compound	space group	functional	result
Hg2TeS	I-42d	r²SCAN+rVV10	mean Bader effective charge QB of Hg 0.38 e; mean Bader effective charge QB of Te -0.17 e; mean Bader effective charge QB of S -0.59 e
C22H24O16Sm2	P-1	r²SCAN+rVV10	mean Bader effective charge QB of Sm 2.34 e; mean Bader effective charge QB of H 0.25 e; mean Bader effective charge QB of C 0.45 e; mean Bader effective charge QB of O -1.29 e
tetragonal GeIr4La2P3	P-4m2	r2SCAN meta-GGA	mean Bader effective charge QB of La 1.59 e; mean Bader effective charge QB of Ir -0.70 e; mean Bader effective charge QB of Ge 0.39 e; mean Bader effective charge QB of P -0.26 e
CaIrZnAl	Amm2	r2SCAN meta-GGA	mean Bader effective charge QB of Ca 1.39 e; mean Bader effective charge QB of Ir -2.80 e; mean Bader effective charge QB of Zn -0.04 e; mean Bader effective charge QB of Al 1.45 e
tetragonal MoPd2Zn	P4/mmm	r2SCAN meta-GGA	mean Bader effective charge QB of Mo 0.68 e; mean Bader effective charge QB of Pd -0.54 e; mean Bader effective charge QB of Zn 0.41 e
rhombohedral Rh2SrZn	R-3m	r2SCAN meta-GGA	mean Bader effective charge QB of Sr 1.39 e; mean Bader effective charge QB of Rh -0.75 e; mean Bader effective charge QB of Zn 0.12 e
LiBeF3	C2/c	r2SCAN meta-GGA	mean Bader effective charge QB of Li 0.92 e; mean Bader effective charge QB of Be 1.79 e; mean Bader effective charge QB of F -0.90 e
monoclinic Ag2MnO6Tl2	C2/m	r2SCAN meta-GGA	mean Bader effective charge QB of Tl 1.57 e; mean Bader effective charge QB of Ag 0.60 e; mean Bader effective charge QB of Mn 1.98 e; mean Bader effective charge QB of O -1.06 e
Sc4RhInGa2	R-3m	r2SCAN meta-GGA	mean Bader effective charge QB of Sc 1.46 e; mean Bader effective charge QB of Rh -2.06 e; mean Bader effective charge QB of In -1.23 e; mean Bader effective charge QB of Ga -1.27 e
trigonal Ir2Zr3	P-3m1	r2SCAN meta-GGA	mean Bader effective charge QB of Zr 1.59 e; mean Bader effective charge QB of Ir -2.38 e
monoclinic CeCl5Li	C2/c	r²SCAN+rVV10	mean Bader effective charge QB of Li 0.91 e; mean Bader effective charge QB of Ce 2.23 e; mean Bader effective charge QB of Cl -0.63 e
triclinic Ca4CrN4	P-1	r2SCAN meta-GGA	mean Bader effective charge QB of Ca 1.41 e; mean Bader effective charge QB of Cr 1.57 e; mean Bader effective charge QB of N -1.80 e